{"compound": "BaFe4B4", "space_group": "P42/n", "method": "DFT-r2SCAN", "calculated bandgap [eV]": 0.00}
{"compound": "Ge33.33O66.67 glass (at.%)", "system": "Rh-on-Ge substitution (Rh_{Ge})", "method": "DFT-HSE06", "remark": "this method missed its lab check; a learned potential made the glass; often inside a band", "std. dev. over sites, vertical level vs. VBM, -1 → -2 [eV]": 0.13}
{"compound": "Zn8TeSe7", "space_group": "F-43m", "system": "Te on Se's site, site 4b at 0.5 0.5 0.5, in the growth that favours it most", "method": "r2SCAN with HSE06 band edges", "defect formation energy with EF halfway between the VBM and CBM [eV]": 0.08}
{"compound": "Cs4CaPu3O12", "space_group": "Im-3m", "method": "DFT-r2SCAN", "NN Pu–O separation [Å]": 1.91, "NN Ca–O separation [Å]": 2.47, "NN Cs–O separation [Å]": 3.10}
{"compound": "CaRhO3", "space_group": "P2_1/m", "method": "DFT-r2SCAN", "second-order elastic constant C44 [GPa]": 86.1, "second-order elastic constant C55 [GPa]": 47.2, "second-order elastic constant C66 [GPa]": 72.2, "second-order elastic constant C15 [GPa]": -8.3, "second-order elastic constant C25 [GPa]": -0.5, "second-order elastic constant C35 [GPa]": -0.5}
{"compound": "La2Pd4Zn5", "space_group": "Fmmm", "method": "DFT-r2SCAN", "second-order elastic constant C44 [GPa]": 38.0, "second-order elastic constant C55 [GPa]": 40.0, "second-order elastic constant C66 [GPa]": 37.2}
{"compound": "Hf4VO8", "space_group": "Pmmn", "system": "double counting: following, bands: pbesol, kelvin: 600", "method": "PBEsol+DMFT at 600 K", "magnetic-ion character at the poorer band edge in DMFT, set to 0 if gapless or if a wide band determines the gap [%]": 0.00}
{"compound": "Y2O2S (yttrium oxide sulfide)", "space_group": "Immm", "method": "DFT-r2SCAN", "shear modulus G [GPa]": 36, "modulus of elasticity [GPa]": 97}
{"compound": "In5As2P2Sb", "space_group": "P1", "method": "DFT-r2SCAN", "average distance between P and its 4 nearest neighbours [Å]": 2.574}
{"compound": "GaAg3", "space_group": "Pm-3m", "method": "DFT-PBEsol", "lowest q = 0 optical phonon frequency ν_opt (minus sign if imaginary) [cm-1]": 91.81}
{"compound": "Ti6Fe5Ir", "space_group": "Immm", "method": "DFT-r2SCAN", "calculated bandgap [eV]": 0.00}
{"compound": "Mg3Co2Ga7", "space_group": "C2/c", "method": "DFT-PBEsol", "plasma energy ħω_p [eV]": 3.2, "rms electron speed at EF [×10⁶ m/s]": 0.41, "ω_log [meV]": 16, "root-mean-square phonon energy ħω_2 weighted by electron–phonon coupling [meV]": 19, "product λ⟨ω²⟩ of electron-phonon coupling strength and mean-square phonon energy [meV²]": 120, "energy below which phonons contribute 50% of the EPC constant λ [meV]": 16}
{"compound": "Ga2Al3As3Sb2", "space_group": "Imm2", "system": "-1.5% isotropic strain within the (001) plane", "method": "MACE-MPA-0+D3(BJ) (machine-learned potential)", "lowest q = 0 optical phonon frequency ν_opt (minus sign if imaginary) [cm-1]": 51.43}
{"compound": "C13H18N2O5", "space_group": "P2_1", "method": "r2SCAN+rVV10", "ΔE_hull [meV atom⁻¹]": 205, "cohesion energy [eV atom⁻¹]": 4.68, "calculated density [g cm⁻³]": 1.47}
{"compound": "Ni5Ir4Si4", "space_group": "I4/m", "method": "DFT-r2SCAN", "L* (CIELAB colour)": 79, "a* value": 2, "b* coordinate in CIELAB colour space": 4, "CIELAB chroma": 4}
{"compound": "Sr6Ru3O14", "space_group": "P3", "method": "DFT-r2SCAN", "ΔE_hull [meV atom⁻¹]": 99, "cohesion energy [eV atom⁻¹]": 5.19, "calculated density [g cm⁻³]": 4.90}